Calculated properties

HSE06 with spin–orbit coupling run on rock-salt KBr (Fm3̄m), mobile holes (h⁺) finished: Seebeck coefficient at 900 K (doping 1e+18 per cm³) = 803 μV/K, Seebeck coefficient at 900 K (doping 1e+19 per cm³) = 604 μV/K, Seebeck coefficient at 900 K (doping 1e+20 per cm³) = 407 μV/K, Seebeck coefficient at 900 K (doping 1e+21 per cm³) = 217 μV/K
r2SCAN+rVV10 run on rhombohedral ScY₃Ba₃Te₈ (R3̄m) finished: field gradient Vzz (Ba) = -4.54 ×10²¹ V/m², field gradient's asymmetry (Ba) = 0.21, quadrupole coupling size (Ba) = 25.9 MHz, highest NQR line (Ba) = 13.1 MHz, field gradient Vzz (Y) = 0.84 ×10²¹ V/m², field gradient's asymmetry (Y) = 0.18
r2SCAN+U run on monoclinic NpNaK₂F₆ (P2₁/c) finished: energy above hull = 67 meV/atom, density = 4.31 g/cm³
r2SCAN run on orthorhombic In₂Mg₃N₄ (Pna2₁), spin polarization neglected finished: volume = 13.9 Å³/atom